Simulation summary

r2SCAN with spin–orbit coupling predicts that Tl2Pb2Ge2O7 [P-3m1] has a spin-splitting energy ΔE (VB) of 0.00 meV, a valence-band spin-splitting strength α_v of 0.00 eV Å, a CB spin splitting of 0.00 meV and a CB spin-splitting coefficient α of 0.00 eV Å.
r2SCAN with spin–orbit coupling predicts that BaMgS2 [Pmmn] has a spin-splitting energy ΔE (VB) of 0.00 meV, a valence-band spin-splitting strength α_v of 0.00 eV Å, a CB spin splitting of 0.00 meV and a CB spin-splitting coefficient α of 0.00 eV Å.
r2SCAN with spin–orbit coupling predicts that Co2TeO6 [P4_2/mnm] has a spin-splitting energy ΔE (VB) of 0.00 meV, a valence-band spin-splitting strength α_v of 0.00 eV Å, a CB spin splitting of 0.00 meV and a CB spin-splitting coefficient α of 0.00 eV Å.
r2SCAN with spin–orbit coupling gives Ca6Si2NH [P2_1/c] a spin-splitting energy ΔE (VB) of 0.00 meV, a valence-band spin-splitting strength α_v of 0.00 eV Å, a CB spin splitting of 0.00 meV and a CB spin-splitting coefficient α of 0.00 eV Å.
r2SCAN with spin–orbit coupling gives Ba3Al2S6 [C2/c] a spin-splitting energy ΔE (VB) of 0.00 meV, a valence-band spin-splitting strength α_v of 0.00 eV Å, a CB spin splitting of 0.00 meV and a CB spin-splitting coefficient α of 0.00 eV Å.
r2SCAN with spin–orbit coupling predicts that Ge2Br3Cl [C2/m] has a spin-splitting energy ΔE (VB) of 0.00 meV, a valence-band spin-splitting strength α_v of 0.00 eV Å, a CB spin splitting of 0.00 meV and a CB spin-splitting coefficient α of 0.00 eV Å.
r2SCAN with spin–orbit coupling gives LiGa3I4 [I4/mmm] a spin-splitting energy ΔE (VB) of 0.00 meV, a valence-band spin-splitting strength α_v of 0.00 eV Å, a CB spin splitting of 0.00 meV and a CB spin-splitting coefficient α of 0.00 eV Å.
r2SCAN with spin–orbit coupling predicts that LiSnF5 [C2/c] has a spin-splitting energy ΔE (VB) of 0.00 meV, a valence-band spin-splitting strength α_v of 0.00 eV Å, a CB spin splitting of 0.00 meV and a CB spin-splitting coefficient α of 0.00 eV Å.
r2SCAN with spin–orbit coupling predicts that C2H4N4O2S2 [P21/c] has a spin-splitting energy ΔE (VB) of 0.00 meV, a valence-band spin-splitting strength α_v of 0.00 eV Å, a CB spin splitting of 0.00 meV and a CB spin-splitting coefficient α of 0.00 eV Å.
r2SCAN with spin–orbit coupling predicts that RbKHfS3 [C2/c] has a spin-splitting energy ΔE (VB) of 0.00 meV, a valence-band spin-splitting strength α_v of 0.00 eV Å, a CB spin splitting of 0.00 meV and a CB spin-splitting coefficient α of 0.00 eV Å.
r2SCAN with spin–orbit coupling gives Rb7H5Se [Cmcm] a spin-splitting energy ΔE (VB) of 0.00 meV, a valence-band spin-splitting strength α_v of 0.00 eV Å, a CB spin splitting of 0.00 meV and a CB spin-splitting coefficient α of 0.00 eV Å.
r2SCAN with spin–orbit coupling predicts that Li2YbGeOS3 [Cm] has a spin-splitting energy ΔE (VB) of 14 meV, a CB spin splitting of 15 meV and a CB spin-splitting coefficient α of 0.17 eV Å.